Simulation summary

Y<sub>7</sub>O<sub>6</sub>F<sub>9</sub> (space group C2, #5) / r²SCAN / computed band gap E<sub>g</sub> 5.60 eV
V<sub>5</sub>Pt (space group Cmmm, #65) / PET-OMat-S (machine-learned potential) / lowest optical-branch frequency at the BZ center (negative for an imaginary mode) 128.4 1/cm
SrMg<sub>3</sub>TiN<sub>4</sub> (space group I4<sub>1</sub>/a, #88), carbon atom occupying a nitrogen lattice site, site 16f at 0.08 0.08 0.69 / r²SCAN with HSE06 band edges / (+/0) defect level above the top of the valence band 0.73 eV / (+/0) defect level below the bottom of the conduction band 2.86 eV / (0/-) defect level above the top of the valence band 1.46 eV / (0/-) defect level below the bottom of the conduction band 2.14 eV
HfZr<sub>2</sub>Ni<sub>4</sub>Bi<sub>2</sub>Sb<sub>2</sub> (space group I-42m, #121) / r²SCAN / computed spin-orbit-corrected direct band-gap energy 1.08 eV
LaRh<sub>3</sub>In<sub>2</sub> (space group P6/mmm, #191) / r²SCAN / mean net atomic charge of La from Bader analysis 1.44 e / mean net atomic charge of Rh from Bader analysis -0.77 e / mean net atomic charge of In from Bader analysis 0.44 e
Ni2InO4 (space group Fd-3m), double counting: following, bands: r2scan, kelvin: 600, wavelength: 5000 / r²SCAN+DMFT at 600 K with no U on the anions / band gap in the paramagnetic state (DMFT optics) 0.0 eV / reflectance at a wavelength of 5000 nm from dynamical mean-field theory 78 % / absorption coefficient at a wavelength of 5000 nm from dynamical mean-field theory 17.8 per μm / ratio of DMFT to DFT optical spectral weight up to 0.5 eV 35 % / share of incident solar energy absorbed by a flat surface in DMFT 76 % / visible light transmittance of a 10 nm metal film (DMFT) 70 %
K<sub>5</sub>V<sub>2</sub>S<sub>6</sub> (space group C2/c, #15) / r²SCAN+rVV10 / volume 28.9 Å³/atom
Rb6(PF6)F6 (space group R-3) / r²SCAN / formation enthalpy -2.73 eV per atom
Fr<sub>2</sub>LiRh<sub>3</sub>F<sub>12</sub> (space group R-3m, #166) / r²SCAN / mean net atomic charge of Fr from Bader analysis 0.96 e / mean net atomic charge of Li from Bader analysis 0.93 e / mean net atomic charge of Rh from Bader analysis 1.69 e / mean net atomic charge of F from Bader analysis -0.66 e
RhPt<sub>3</sub> (space group Cmmm, #65) / r²SCAN / EFG V<sub>zz</sub> (Rh) 1.25 ×10²¹ V/m² / rhodium electric field gradient (EFG) asymmetry parameter 0.44
Ca<sub>5</sub>AuPb<sub>4</sub> (space group P4/mmm, #123) / r²SCAN / ε<sub>2</sub>^inter(3 eV) 7.9 / ε<sub>2</sub>^inter(5 eV) 5.9
KCrSeTe (space group R3m, #160) / PBEsol+DMFT / largest lasting magnetic moment of any d shell in the paramagnetic regime 3.383 μ_B / largest instantaneous d-shell moment m<sub>inst</sub> 3.573 μ_B
SrBiGaO<sub>5</sub> (space group C2/c, #15) / HSE / computed minimum direct energy gap 2.60 eV / computed band gap including spin-orbit coupling 2.55 eV / computed spin-orbit-corrected direct band-gap energy 2.63 eV
LiCdNp<sub>2</sub>O<sub>8</sub> (space group Cmm2, #35) / r²SCAN+U / Bader volume averaged over Li sites 3.5 Å^3 / Bader volume averaged over Cd sites 13.9 Å^3 / Bader volume averaged over Np sites 14.1 Å^3 / Bader volume averaged over O sites 14.2 Å^3
Si<sub>0.94</sub>B<sub>0.06</sub>O<sub>0.25</sub>N<sub>1.15</sub> glass / r²SCAN+rVV10 (remark: a learned potential made the glass) / average B Born effective charge Z* 2.11 e / average N Born effective charge Z* -2.37 e / average O Born effective charge Z* -2.00 e / average Si Born effective charge Z* 3.28 e
Cs<sub>3</sub>VCl<sub>6</sub>·4H<sub>2</sub>O (space group Immm, #71) / HSE / computed band gap E<sub>g</sub> 3.56 eV
Ba4Hf3O10 (space group I4/mmm), N on O's site, site 4c at 0 0.5 0, in the growth that favours it most / r²SCAN with HSE06 band edges / defect formation energy at mid-gap 1.23 eV
FeNi<sub>9</sub>Zn<sub>2</sub> (space group P4/mmm, #123) / r²SCAN / shear modulus 86.3 GPa / tensile modulus 226 GPa / lateral contraction ratio ν 0.31 / theoretical density 9.03 g cm⁻³ / bulk modulus (K) 197 GPa / Ranganathan–Ostoja-Starzewski anisotropy index 1.4
Sr2NiSi3 (space group Pmm2) / MS-PBEl / average DOS within approximately ±0.2 eV of the Fermi level 0.355 states/eV per atom
SrCl2·6H2O (space group P321) / HSE / computed band gap E<sub>g</sub> 6.50 eV
ScCuGa<sub>2</sub> (space group Cmcm, #63) / r²SCAN / Cu NQCC (absolute value) 8.57 MHz / highest Cu NQR frequency 4.72 MHz
Pb<sub>3</sub>MoO<sub>6</sub> (space group C2/m, #12) / WC / electron band mass 0.63 m₀
huntite-type gadolinium aluminium borate / r²SCAN / energy above the ground-state hull 0.0 meV atom⁻¹ / E<sub>coh</sub> 6.75 eV per atom / theoretical density 4.33 g cm⁻³
Rb<sub>2</sub>Cu<sub>3</sub>NiF<sub>12</sub> (space group C2, #5) / r²SCAN+U / EFG V<sub>zz</sub> (Rb) 1.02 ×10²¹ V/m² / rubidium electric field gradient (EFG) asymmetry parameter 0.70 / Rb NQCC (absolute value) 3.30 MHz / highest Rb NQR frequency 1.78 MHz / EFG V<sub>zz</sub> (Ni) -1.45 ×10²¹ V/m² / nickel electric field gradient (EFG) asymmetry parameter 0.45